DFT results

Formula, Space group, Theory, Result
HfVAl, Imma, DFT-r2SCAN, V NQCC (absolute value) 1.86 MHz; frequency of the uppermost V NQR line 0.397 MHz; zz component of the Al electric-field-gradient tensor in its principal axis system 2.78 ×10²¹ V/m²; asymmetry parameter η of the Al EFG tensor 0.61; Al NQCC (absolute value) 9.86 MHz; frequency of the uppermost Al NQR line 2.78 MHz
KNaTeF6, #149, DFT-r2SCAN, Na NQCC (absolute value) 1.31 MHz; frequency of the uppermost Na NQR line 0.655 MHz; zz component of the Te electric-field-gradient tensor in its principal axis system 2.26 ×10²¹ V/m²; asymmetry parameter η of the Te EFG tensor 0.00; zz component of the F electric-field-gradient tensor in its principal axis system 8.71 ×10²¹ V/m²; asymmetry parameter η of the F EFG tensor 0.09